CsRbSe (P4/nmm) by DFT-PBEsol => orientation-averaged dn/dp 25.64 10⁻³ per GPa, highest photoelastic stress coefficient 16.94 per TPa, maximum acousto-optic figure of merit M2 for longitudinal waves 17.61 10⁻¹⁵ s³/kg, maximum Brillouin figure of merit n⁷p²/(ρv) 147.4 10⁻⁹ m² s/kg
CsHICl (P4/mbm, tetragonal) by r2SCAN+rVV10 => orientation-averaged dn/dp 51.89 10⁻³ per GPa, highest photoelastic stress coefficient 39.7 per TPa, maximum acousto-optic figure of merit M2 for longitudinal waves 54.59 10⁻¹⁵ s³/kg, maximum Brillouin figure of merit n⁷p²/(ρv) 631.1 10⁻⁹ m² s/kg